Compound  Space group  Case  Theory  Seebeck coefficient calculated with AMSET at 900 K and an electron concentration of 10¹⁹ cm⁻³ [μV K⁻¹]  n-type PF_max at 900 K calculated with AMSET [μW/(cm K²)]  n-type PF_max at 900 K (AMSET, best axis) [μW/(cm K²)]  n-type power factor anisotropy at 900 K (AMSET, best-axis peak over worst-axis value at the same doping)  Maximum figure of merit zT under electron doping at 900 K using an assumed lattice thermal conductivity
Sn3SeS2  Pnma  temperature: 900, bands: hse06, carriers: electrons, doping: 19  AMSET without the carriers' screening of phonons (r²SCAN's bands fitted to HSE06's, with spin-orbit coupling)  -354  24.9  51.3  4.2  0.90